Calculated properties

[r2SCAN+D3(BJ)] moschelite (HgI) (I4/mmm): volume of the unit cell = 287.1 Å³, number of atoms in the cell = 8
[r2SCAN+D4] Sb4Te (R-3m): volume of the conventional unit cell (hexagonal axes) = 3742 Å³, number of atoms in the cell = 120
[MACE-MPA-0 (machine-learned potential)] potassium lithium antimonide KLi2Sb (Pmmn, No. 59): cell volume V (8 atoms) = 222.4 Å³
[PET-MAD-S 1.6 (machine-learned potential)] MgCdGa intermetallic (I-4m2, No. 119): volume of the unit cell = 139.3 Å³, number of atoms in the cell = 6